When FeMn2CSn (No. 123) is calculated with GGA-PBE, the unit cell volume is 58.65 Å³ and the number of formula units Z is 1.

We ran rMS-RPBEl on SrPt2Al9 (P6/mmm) and found that its unit cell volume (Z = 1) is 234.3 Å³.